{"compound": "amorphous B0.8Hf0.2O1.6 on GaN", "method": "r²SCAN", "remark": "a learned potential made the glass", "insulator density [g/cm³]": 3.179, "ε_inf (insulator)": 2.366}
{"compound": "amorphous La0.8Al0.2O1.29N0.14 on 4H-SiC", "method": "r²SCAN", "remark": "a learned potential made the glass", "insulator density [g/cm³]": 5.644, "ε_inf (insulator)": 4.203}